DFT results

1. Ca4AgBi in C2/c: HSE06 calculated electronic band gap 0.00 eV
2. monoclinic InSSe in #14, n-type carriers: r2SCAN with spin–orbit coupling Seebeck coefficient (1e+18 cm⁻³ doping, 300 K) -496 μV/K, Seebeck coefficient (1e+19 cm⁻³ doping, 300 K) -300 μV/K, Seebeck coefficient (1e+20 cm⁻³ doping, 300 K) -127 μV/K, Seebeck coefficient (1e+21 cm⁻³ doping, 300 K) -25 μV/K
3. monoclinic B₂CoO₄ in #15: r2SCAN+U total magnetic moment per atom 0.00 μ_B/atom
4. Sr3CaTe4 in Cmmm: r2SCAN+rVV10 slope of Eg versus pressure -68.8 meV/GPa, calculated change in band gap per unit volumetric strain 2.60 eV, calculated rate of change of the minimum vertical gap with the natural logarithm of volume 2.60 eV, B 37.8 GPa